Computed values

Pd5SnSi in P4/mmm, #123 / r2SCAN / states at Fermi level with spin-orbit coupling 0.15 per eV per atom
Cs2Cr2USe6 in C2/m, #12, at 600 K / r2SCAN+rVV10 / cubic forces at classical thermal displacements percent of harmonic 27 / four phonon percent of heat carrying phonons scattering 14 / tunnelling percent of conductivity 19
(110)-oriented NbRuNiAl surface in F-43m, #216, 10.7 Å film / HISS / density of states within about 0.2 eV of the Fermi level 0.536 states/eV per atom
InAl2P2As in I-4m2, #119 / B1WC / calculated smallest direct gap 2.587 eV
LiP7 in I4_1/acd, #142 / r2SCAN / field gradient Vzz (Li) -0.112 ×10²¹ V/m² / field gradient's asymmetry (Li) 0.04 / quadrupole coupling size (Li) 0.108 MHz / highest NQR line (Li) 0.054 MHz
BaBi2O6 in P-31m, Co on Bi's site, in equilibrium with the phases into which the crystal would decompose / r2SCAN with HSE06 band edges (remark: further charges may be stable) / formation energy with Fermi level in mid gap 1.42 eV
amorphous germanium-tellurium-selenium (25 at.% Ge, 12 at.% Te and 63 at.% Se) / r2SCAN with HSE06's shift (remark: a learned potential made the glass; this method failed a lab check: Tauc gap, between like materials) / calculated Tauc gap 1.461 eV
(11-20)-oriented Hf3ZrC2Sn2 surface in P3m1, #156, 6.6 Å film / r2SCAN / work function 3.48 eV